First-principles data

Compound; Symmetry; Case; Functional; Remark; Result
Nb3Sb3O13; Cm; -; r2SCAN; -; atomic volume 15.5 Å3/atom
K2NiF4-type Rb2MgF4; -; -; HSE06; -; wavenumber of the lowest-lying optical phonon at the Brillouin zone centre (negative if imaginary) 79.80 cm⁻¹
V2Mn3Si; Cmmm; -; r2SCAN; -; "logarithmic derivative of the magnetic moment with respect to volume 1.31; B 105 GPa"
NaLiSe; Pnma; at 300 K; r2SCAN; -; "cubic-to-harmonic force ratio in percent at classical thermal displacements 23; 4ph percentage of the scattering rate of heat-carrying modes 16; coherences' conductivity κ_C as a percentage of total lattice thermal conductivity 6"
NbW3S4Se4; Imm2; -; r²SCAN+D3(BJ); -; atomic volume 19.6 Å3/atom
Ba4Tl3InAs4; Cm; -; HSE06; -; calculated energy band gap 1.14 eV
BaGdFe2O5; Pmma; -; r²SCAN+U; -; "Fe 3d electron count per atom (filled states) 6.0; normalized first moment of the occupied Fe 3d projected density of states about the VBM -4.81 eV; O 2p electron count per atom (filled states) 5.1; normalized first moment of the occupied O 2p projected density of states about the VBM -3.61 eV"
Mn3Fe5; Pmm2; -; r2SCAN; -; atomic volume 12.7 Å3/atom
ordered Ba0.5Ca0.5N2; C2/m; -; LDA; -; "mass per unit volume 4.52 g/cm^3; formation energy ΔE_cp relative to the most competing phases 48 meV per atom; Fermi-level density of states 0.48 per eV per atom"
rubidium tetrafluoroaurate; I4/mcm; hole carriers; HSE06+SOC; The holes are so heavy that they may hop rather than move in bands, which the calculation assumes; "S at carrier concentration 1e+18 cm⁻³ and T = 600 K 838 μV/K; S at carrier concentration 1e+19 cm⁻³ and T = 600 K 639 μV/K; S at carrier concentration 1e+20 cm⁻³ and T = 600 K 440 μV/K; S at carrier concentration 1e+21 cm⁻³ and T = 600 K 238 μV/K"
Rb2PtO2; I4/mmm; -; r2SCAN; -; "average Bader volume of Rb 26.9 Å^3; average Bader volume of Pt 30.4 Å^3; average Bader volume of O 17.8 Å^3"
Sc3MgGa2; P4/mmm; -; r2SCAN; -; "Drude plasma energy ħΩ_p 2.72 eV; root mean square (RMS) electron velocity on the Fermi surface 3.16 ×10⁵ m/s; electrical resistivity times electron MFP 22.7 ×10⁻¹⁶ Ω m²; minimum unscreened plasma frequency 2.13 eV; max. plasma freq. 2.97 eV; resistivity × MFP along the best axis 18.6 ×10⁻¹⁶ Ω m²"